## BiPtAlSe4 in Pnma
r2SCAN+rVV10 results
magnetic moment: 0.00 μB/formula unit

## CuF₃ in Fd3̄m, no. 227
r2SCAN+U results
magnetic moment: 0.00 μB/formula unit

## wurtz-stannite Cu₂ZnSiS₄
HSE06+D3 results
magnetic moment: 0.00 μB/formula unit

## NbMo₂ZnN in P4/nmm, no. 129
DFT (PBEsol) results
magnetic moment: 0.00 μB/formula unit

## Zn₄SbPI₂ in R3m, no. 160
r2SCAN+rVV10 results
magnetic moment: 0.00 μB/formula unit

## hexagonal Mn₃Sn in P6₃/mmc, no. 194
HSE06 hybrid DFT results
remark: other calculations of this phase find no net moment
magnetic moment: 12.28 μB/formula unit

## Zr4Zn2O in C2/m
r2SCAN meta-GGA results
magnetic moment: 0.00 μB/formula unit

## IrRu in Pm3̄m, no. 221
DFT (PBEsol) results
remark: another spin order may be lower
magnetic moment: 0.75 μB/formula unit

## SrRuNi3O8 in R-3m
DFT (PBEsol) results
remark: another spin order may be lower
magnetic moment: 1.74 μB/formula unit

## Cu₂Sn in P4/nmm, no. 129
r2SCAN meta-GGA results
magnetic moment: 0.00 μB/formula unit

## Sr₂Sb in I4/mmm, no. 139
r2SCAN meta-GGA results
magnetic moment: 0.00 μB/formula unit

## WCo₇ in P6̄m2, no. 187
r2SCAN meta-GGA results
magnetic moment: 8.78 μB/formula unit

## VAu₂ in Cmcm, no. 63
vdW-DF-cx results
remark: in its own antiferromagnetic order
magnetic moment: 0.00 μB/formula unit

## Ba₂CoCuN₂ in Pmmm, no. 47
TASK results
magnetic moment: 0.01 μB/formula unit

## TaV₅C₃ in C2/m, no. 12
r2SCAN meta-GGA results
magnetic moment: 0.00 μB/formula unit

## Ba2Ni9B6 in R-3m
DFT (PBE) results
magnetic moment: 0.00 μB/formula unit

## YPdAg2 in I4/mmm
r2SCAN meta-GGA results
magnetic moment: 0.00 μB/formula unit

## FeCo₃S₈ in R3̄, no. 148
PBE+U results
magnetic moment: 4.99 μB/formula unit

## NaCo₂MnO₆ in P1, no. 1
r2SCAN+U results
magnetic moment: 2.0 μB/formula unit

## Sc₄Sn₃O₁₂ in P1̄, no. 2
r2SCAN meta-GGA results
magnetic moment: 0.00 μB/formula unit

## GdOBr in P4/nmm, no. 129
PBE+D3(BJ) results
remark: other calculations of this phase find no net moment
magnetic moment: 7.00 μB/formula unit

## Cs₄ZnBeSn₂Te₈ in P4₂/nnm, no. 134
r2SCAN+rVV10 results
magnetic moment: 0.00 μB/formula unit

## La₂Os₂S in P6₃/mmc, no. 194
r2SCAN+rVV10 results
magnetic moment: 0.00 μB/formula unit

## SrPd₂P₂ in P4/mmm, no. 123
r2SCAN meta-GGA results
magnetic moment: 0.00 μB/formula unit

## Hg₂ZnS₃ in Cmc2₁, no. 36
r2SCAN+rVV10 results
magnetic moment: 0.00 μB/formula unit

## Co₃In₂B₂ in Cmmm, no. 65
DFT-LDA results
magnetic moment: 0.00 μB/formula unit

## ScHgAl in F4̄3m, no. 216
SCAN results
magnetic moment: 0.00 μB/formula unit

## ε-Ag2V4O11 in C2/m
r2SCAN+rVV10 results
magnetic moment: 0.00 μB/formula unit

## LiSrN in Pnma, no. 62
r2SCAN+rVV10 results
magnetic moment: 0.00 μB/formula unit

## Sr₂CuGa₃ in Fmmm, no. 69
r2SCAN meta-GGA results
magnetic moment: 0.00 μB/formula unit

## Ag₁₅CdMnIn₁₅Se₁₆S₁₆ in P2, no. 3
r2SCAN+rVV10 results
remark: the magnetic order is undecided
magnetic moment: 5.00 μB/formula unit

## Ni2IrO5 in P-1
r2SCAN+U results
magnetic moment: 2.3 μB/formula unit